DFT results

Compound & Symmetry & System & Method & Volume [Å³ per atom] \\
\hline
ZrNbRh6 & P6_3/mmc, No. 194 & - & r²SCAN & 15 \\
In2Al3As3P2 & R3m & at 4.5 GPa & AM05 & 23 \\